ScAgSrSe<sub>3</sub> (Pnma, orthorhombic)
functional: hybrid DFT (HSE06)
calculated least direct gap: 1.70 eV
calculated band gap with spin-orbit coupling: 1.67 eV

SnMnAg<sub>2</sub>Te<sub>4</sub> (I-42m, tetragonal)
functional: hybrid DFT (HSE06)
calculated least direct gap: 0.77 eV

Rb4Na2BiP (P-6m2)
functional: hybrid DFT (HSE06)
calculated least direct gap: 0.44 eV
calculated band gap with spin-orbit coupling: 0.00 eV

AlMn<sub>3</sub>Ca<sub>4</sub>O<sub>10</sub> (Pm, monoclinic)
functional: r²SCAN+U
calculated least direct gap: 0.71 eV

NbBi<sub>4</sub>O<sub>8</sub>Br (Pbcn, orthorhombic)
functional: hybrid DFT (HSE06)
calculated least direct gap: 2.85 eV
calculated band gap with spin-orbit coupling: 2.53 eV
calculated least direct gap with spin-orbit coupling: 2.64 eV

Mn<sub>3</sub>PbSrBa<sub>2</sub>O<sub>10</sub> (Cmc2<sub>1</sub>, orthorhombic)
functional: DFT (r2SCAN)
calculated least direct gap: 2.22 eV

nickel sulfate (Cmcm, orthorhombic)
functional: r²SCAN+U
calculated least direct gap: 3.95 eV

SrSc<sub>2</sub>Se<sub>4</sub>O<sub>12</sub> (P-1, triclinic)
functional: r²SCANh
calculated least direct gap: 5.41 eV
density: 3.97 g/cm³
energy above competing phases: 3 meV/atom

(H3O)Sc(H5O2)F5·2H2O (Pc)
functional: hybrid DFT (HSE06)
calculated least direct gap: 8.35 eV
calculated band gap with spin-orbit coupling: 8.29 eV

Ge<sub>9</sub>O<sub>3</sub>N<sub>10</sub> (P6<sub>3</sub>/m, hexagonal)
functional: hybrid DFT (HSE06)
calculated least direct gap: 3.79 eV

ZnN<sub>2</sub>H<sub>6</sub>Cl<sub>2</sub> (Ima2, orthorhombic)
functional: hybrid DFT (HSE06)
calculated least direct gap: 5.90 eV
calculated band gap with spin-orbit coupling: 5.90 eV

C<sub>7</sub>H<sub>14</sub>Cl<sub>2</sub>O<sub>3</sub> (Pmn2<sub>1</sub>, orthorhombic)
functional: hybrid DFT (HSE06)
calculated least direct gap: 6.80 eV
calculated band gap with spin-orbit coupling: 6.43 eV

U<sub>2</sub>BaNa<sub>2</sub>S<sub>7</sub> (I4/mmm, tetragonal)
functional: hybrid DFT (HSE06)
calculated least direct gap: 1.97 eV

CsNa<sub>2</sub>Be<sub>6</sub>B<sub>5</sub>O<sub>15</sub> (C2, monoclinic)
functional: GW (G0W0@r²SCAN)
calculated least direct gap: 7.87 eV
quasiparticle weight at valence top: 0.81
quasiparticle weight at conduction bottom: 0.89
calculated band gap with spin-orbit coupling: 7.87 eV
calculated least direct gap with spin-orbit coupling: 7.87 eV

C<sub>5</sub>H<sub>6</sub>Br<sub>2</sub>S<sub>5</sub> (P-1, triclinic)
functional: hybrid DFT (HSE06)
calculated least direct gap: 2.31 eV
calculated band gap with spin-orbit coupling: 2.31 eV

terbium trihydride (P2<sub>1</sub>3, cubic)
functional: hybrid DFT (HSE06)
remark: 4f levels left out
calculated least direct gap: 0.68 eV

SnZrO<sub>4</sub> (Cmmm, orthorhombic)
functional: PBE0
calculated least direct gap: 4.71 eV
calculated band gap with spin-orbit coupling: 4.71 eV
density: 6.10 g/cm³
energy above competing phases: 35 meV/atom

thallium(I) telluride (C2/c, monoclinic)
functional: r²SCAN+D4
calculated least direct gap: 0.88 eV

diaspore (AlO(OH)) (Pnma)
functional: hybrid DFT (HSE06)
calculated least direct gap: 7.74 eV

Zn2MoO4(SeO3) (P21)
functional: HSEsol
calculated least direct gap: 5.37 eV

W<sub>3</sub>V<sub>5</sub>O<sub>20</sub> (P-1, triclinic)
functional: hybrid DFT (HSE06)
calculated least direct gap: 1.89 eV
calculated band gap with spin-orbit coupling: 1.84 eV

Sc<sub>2</sub>TmTl<sub>3</sub>Se<sub>6</sub> (C2/m, monoclinic)
functional: hybrid DFT (HSE06)
remark: 4f levels left out
calculated least direct gap: 1.78 eV
calculated band gap with spin-orbit coupling: 1.10 eV
calculated least direct gap with spin-orbit coupling: 1.61 eV

InCs<sub>2</sub>AsTe (Pmna, orthorhombic)
functional: hybrid DFT (HSE06)
calculated least direct gap: 1.85 eV

RuRhNiO<sub>6</sub> (P-31c, trigonal)
functional: hybrid DFT (HSE06)
calculated least direct gap: 0.90 eV